{"compound": "orthorhombic Ir6MnCr5", "space_group": "Immm", "method": "DFT-r2SCAN", "resistivity times mean free path along worst axis [×10⁻¹⁶ Ω m²]": 10.7}
{"compound": "Pd3BiTe", "space_group": "P2/m", "method": "DFT-r2SCAN", "resistivity times mean free path along worst axis [×10⁻¹⁶ Ω m²]": 20.4}